Simulation summary

With r2SCAN+rVV10, we obtain for In2TeSe in Cm a volume of the unit cell of 523.2 Å³ and a number of atoms in the cell of 16.
Calculations on Mo3Al2 in P4/mbm with r2SCAN+rVV10 yield a unit cell volume of 151.1 Å³ and a number of atoms in the cell of 10.
Calculations on Li2CrSe2 (lithium chromium selenide) in P-4m2 with LDA yield a cell volume V (5 atoms) of 97.13 Å³ and a volume per atom of 19.43 Å³.
Calculations on TlBiI4 (thallium bismuth iodide) in Cmmm with PET-OMAD-S (machine-learned potential) yield a volume of the unit cell (Z = 2) of 554.3 Å³.
Calculations on SnSi5 in I-4m2 with GFN1-xTB (tight binding) yield a volume of the conventional unit cell of 280.8 Å³, a number of atoms in the cell of 12 and a volume per atom of 23.40 Å³.
Calculations on TiMo intermetallic in Cmmm with PET-MAD-S 1.6 (machine-learned potential) yield a conventional cell volume of 63.95 Å³, a number of formula units Z of 2 and a volume per atom of 15.99 Å³.
With r2SCAN, we obtain for Na2OsO4 (sodium osmium oxide) in Cmmm a cell volume (Z = 2) of 200.9 Å³.
Calculations on D03 NiFe3 with EAM (force field) yield a volume of the unit cell of 187.0 Å³, a number of atoms in the cell of 16 and a volume per atom of 11.69 Å³.